HSE run on amorphous Al40O60, point defect Ni_Al, mean value for the sites sampled (remark: this method failed its lab check; a learned potential made the glass; only 3 of 6 sites gave a value) finished: effective correlation energy U_eff at q = 0 = 1.17 eV
r²SCAN run on orthorhombic HfVAs in Pnma, no. 62 finished: (ρλ)_max (worst transport axis) = 41.6 ×10⁻¹⁶ Ω m²